With r²SCAN+U, we obtain for VNbCrO6 [P42nm, no. 102] a cell volume V (Z = 2) of 188.8 Å³.
Calculations on LuCuGe [P-6m2] with DFT (r2SCAN) yield a cell volume V of 53.70 Å³, a number of atoms in the cell of 3 and a volume per atom of 17.90 Å³.
Calculations on AuAgO8Br2 [R3m] with DFT-LDA yield a cell volume V (hexagonal axes, 36 atoms) of 856.0 Å³.
With PBE+U, we obtain for V2SrLiF11 [I4/m, no. 87] a cell volume V of 675.6 Å³ and a number of atoms in the cell of 60.
With DFT (PBE), we obtain for GeSi7 [Pm, no. 6] a cell volume V of 167.0 Å³ and a number of formula units Z of 1.
Calculations on SnAuSb2 [Cmmm, no. 65] with DFT-LDA yield a cell volume V of 200.1 Å³ and a number of formula units Z of 2.
With LAK, we obtain for PtSr2H4 [I4/mmm, no. 139] a cell volume V (Z = 2) of 214.6 Å³.
With DFT (PBEsol), we obtain for PdNb2 [I4/mcm, no. 140] a cell volume V (12 atoms) of 204.0 Å³ and a volume per atom of 17.00 Å³.
Calculations on Al3Au2 [P-3m1, no. 164] with r²SCAN-L yield a cell volume V of 89.58 Å³, a number of atoms in the cell of 5 and a volume per atom of 17.92 Å³.
Calculations on Pt3PdB2 [Pm, no. 6] with DFT (PBEsol) yield a cell volume V of 76.64 Å³ and a number of atoms in the cell of 6.
With DFT (PBEsol), we obtain for Nb5Fe [P4/mmm] a cell volume V (6 atoms) of 97.84 Å³.
With PET-OMat-S (machine-learned potential), we obtain for AgPdSrAs2 [P4/nmm, no. 129] a cell volume V of 215.0 Å³ and a number of formula units Z of 2.